r2SCAN+rVV10 run on amorphous Zr-Hf-La-O-N (cation ratio Zr:Hf:La = 69:25:6, N/(N+O) = 0.21) (remark: a learned potential made the glass) finished: density = 6.561 g/cm³, Young's modulus = 138.049 GPa, mean coordination of the cations = 6.208, mean bond length = 2.161 Å, formation energy = -3.227 eV/atom
r2SCAN+rVV10 run on amorphous Al39Nb23Hf21Ti17 oxide (remark: a learned potential made the glass) finished: density = 5.311 g/cm³, Young's modulus = 138 GPa, mean coordination of the cations = 5.56, mean bond length = 1.958 Å, formation energy = -3.24 eV/atom